DFT results

r²SCAN predicts that NiIrZnIn (F-43m, no. 216) has a net spin moment of 0.1 μ_B/atom.

r²SCAN predicts that Zr2VCo3 (P6_3/mmc, no. 194) has a slope of ln(magnetic moment) vs. ln(volume) of 17.2 and an incompressibility K of 147 GPa.

r²SCAN predicts that YInSe2 (R-3m, no. 166) has a hole effective mass (harmonic mean over directions) of 0.232 m₀, an isotropic shear modulus μ (Hill approximation) of 23.83 GPa, a VRH Young's modulus of 59.86 GPa, an elastic modulus C11 of 75.76 GPa and an elastic modulus C12 of 20.77 GPa.

r²SCAN predicts that BaAg4In2Al (R-3m, no. 166) has a formation enthalpy of -0.2 eV per atom.

r2SCAN+U gives Li3V2(HPO4)2(PO4)2 (P1, no. 1) a ΔE_hull of 21 meV per atom and a volumetric mass density of 3.04 g/cm³.

r²SCAN predicts that Ca3Pd7P2 (Cmmm) has a volume-normalized absorption cross section of a small nanosphere in water (400–700 nm) of 22 μm²/μm³ and a volume-normalized absorption cross section of a small nanosphere in water (700–1350 nm) of 6.8 μm²/μm³.

r²SCAN gives Pb5(PO4)3Br (P63/m) a ΔE_hull of 0.0 meV per atom, a cohesion energy of 4.85 eV per atom, a volumetric mass density of 7.13 g/cm³ and an energy of formation including the spin-orbit interaction of -1.926 eV per atom.

r²SCAN gives Mg5ZnO6(10-1) (C2/m, no. 12) a CBM depth below vacuum (semi-local functional) of 0.70 eV and a surface semilocal IP of 5.16 eV.

HSE gives KCd(OCN)3 (Pnma, no. 62) a computed band gap of 5.8 eV.

r²SCAN gives BaPtV2O8 (C2/m, no. 12) a barium electric field gradient (V_zz) of -17.9 ×10²¹ V/m², an asymmetry parameter of the electric field gradient at Ba of 0.08, a Ba quadrupolar coupling constant C_Q (absolute value) of 102 MHz, a position of the highest-frequency peak in the barium NQR spectrum of 51.2 MHz, a vanadium electric field gradient (V_zz) of 0.71 ×10²¹ V/m² and an asymmetry parameter of the electric field gradient at V of 0.74.

r²SCAN predicts that amorphous In56Zn23Sn21 oxide (remark: a learned potential made the glass) has an ε_s of 15.543.

r2SCAN+rVV10 with HSE06 band edges gives Cu on Bi's site in BiCuS2 (Pnma) (remark: further charges may be stable) a no. of unpaired e⁻ (charge 0) of 0.00, a no. of unpaired e⁻ (charge -1) of 1 and a no. of unpaired e⁻ (charge -2) of 0.00.